Simulation summary

Q: What does r2SCAN+D3(BJ) give for VGe2Sb (P3m1, #156)?
A: The unit cell volume (Z = 3) is 270.6 Å³.